compound; space group; theory; result
Ag₂AuIn; P3m1; GGA-PBEsol; V/N 18.1 A^3/atom
CaBiSc₂O₆; R3; r²SCAN; "density of states effective mass for electrons 11 m0; 300 K effective density of conduction-band states N_C 9.2e+20 cm^-3; E(next same-spin CB) − E(lowest CB) 3.55 eV; hole effective mass m_h* 9.4 m0; density-of-states mass m_d* for holes 18 m0; valence band effective density of states N_v at 300 K 1.9e+21 cm^-3"
HfMoZn₄; F4̄3m; r²SCAN; "Im ε_inter at ħω = 0.5 eV 77; Im ε_inter at ħω = 0.75 eV 41; Im ε_inter at ħω = 1 eV 47; Im ε_inter at ħω = 1.25 eV 19; Im ε_inter at ħω = 1.5 eV 18; Im ε_inter at ħω = 2 eV 21"
HfPtNiCu; Pmmm; r²SCAN; "electronic DOS in a window of about ±0.2 eV centered on the Fermi energy 0.707 states/eV per atom; mean carrier speed at the Fermi energy 3.203 10⁵ m/s; Drude plasma energy ħω_p averaged over directions 4.289 eV; direction-averaged ρλ 11.71 10⁻¹⁶ Ω m²"